Calculated properties

DD-RSH-CAM with spin-orbit coupling run on KLiCd3S4 [R3m] finished: theoretical difference between the lowest direct and fundamental band gaps (E_dir − E_g) in DD-RSH-CAM = 0.00 eV
DD-RSH-CAM with spin-orbit coupling run on SrBeGe2S6 [P1] finished: theoretical difference between the lowest direct and fundamental band gaps (E_dir − E_g) in DD-RSH-CAM = 0.13 eV
DD-RSH-CAM with spin-orbit coupling run on RbCsS [P4/nmm] finished: theoretical difference between the lowest direct and fundamental band gaps (E_dir − E_g) in DD-RSH-CAM = 0.00 eV
DD-RSH-CAM with spin-orbit coupling run on ordered NaI0.5Br0.5 [R-3m] finished: theoretical difference between the lowest direct and fundamental band gaps (E_dir − E_g) in DD-RSH-CAM = 0.00 eV
DD-RSH-CAM with spin-orbit coupling run on BiKO2 [C2/c] finished: theoretical difference between the lowest direct and fundamental band gaps (E_dir − E_g) in DD-RSH-CAM = 0.00 eV
DD-RSH-CAM with spin-orbit coupling run on In2Ca3Te4 [P-3m1] finished: theoretical difference between the lowest direct and fundamental band gaps (E_dir − E_g) in DD-RSH-CAM = 0.46 eV
DD-RSH-CAM with spin-orbit coupling run on AlMg2SbSe5 [P3m1] finished: theoretical difference between the lowest direct and fundamental band gaps (E_dir − E_g) in DD-RSH-CAM = 0.28 eV
DD-RSH-CAM with spin-orbit coupling run on rock-salt NaBr [Fm-3m] finished: theoretical difference between the lowest direct and fundamental band gaps (E_dir − E_g) in DD-RSH-CAM = 0.00 eV
DD-RSH-CAM with spin-orbit coupling run on In2CdSe4 [P-42m] finished: theoretical difference between the lowest direct and fundamental band gaps (E_dir − E_g) in DD-RSH-CAM = 0.00 eV
DD-RSH-CAM with spin-orbit coupling run on cubic Sr2Si [Fm-3m] finished: theoretical difference between the lowest direct and fundamental band gaps (E_dir − E_g) in DD-RSH-CAM = 0.00 eV
DD-RSH-CAM with spin-orbit coupling run on PbBrF [P4/nmm] finished: theoretical difference between the lowest direct and fundamental band gaps (E_dir − E_g) in DD-RSH-CAM = 0.00 eV
DD-RSH-CAM with spin-orbit coupling run on Zn4CsP3 [P4/mmm] finished: theoretical difference between the lowest direct and fundamental band gaps (E_dir − E_g) in DD-RSH-CAM = 0.00 eV
DD-RSH-CAM with spin-orbit coupling run on BaRa2I6 [I4/mmm] finished: theoretical difference between the lowest direct and fundamental band gaps (E_dir − E_g) in DD-RSH-CAM = 0.00 eV
DD-RSH-CAM with spin-orbit coupling run on AlGaIn2P4 [Pc] finished: theoretical difference between the lowest direct and fundamental band gaps (E_dir − E_g) in DD-RSH-CAM = 0.00 eV